Calculated properties

Q: What does PBE give for CoCu (space group C2/m, #12) (remark: another spin order may be lower)?
A: The magnetic moment is 1.65 μB per formula unit.

Task: estimate the PBEsol result for Ca<sub>2</sub>Cd<sub>5</sub>Mg<sub>4</sub> (space group Ibam, #72).
Answer: total magnetic moment per formula unit 0.00 μB

Q: What does r2SCAN+D4 give for AlO(OH) (space group Pmn21)?
A: The magnetic moment is 0.00 μB/formula unit.

Task: estimate the r2SCAN result for Ca<sub>3</sub>Ge<sub>2</sub>In<sub>3</sub>Pt (space group P-62m, #189).
Answer: total magnetic moment 0.00 μB per formula unit

Q: What does SCAN give for MnMo<sub>7</sub> (space group P4/mmm, #123) (remark: another spin order may be lower)?
A: The net moment is 2.24 μB per formula unit.

Task: estimate the r2SCAN result for MoV<sub>10</sub> (space group C2/m, #12).
Answer: magnetic moment per formula unit 0.00 μB

Task: estimate the LDA result for CoPt<sub>8</sub> (space group I4/mmm, #139).
Answer: total magnetic moment per formula unit 3.79 μB

Q: What does r2SCAN+rVV10 give for ClNaO<sub>5</sub>TiY<sub>2</sub> (space group P4/nmm, #129)?
A: The magnetic moment is 0.00 μB/formula unit.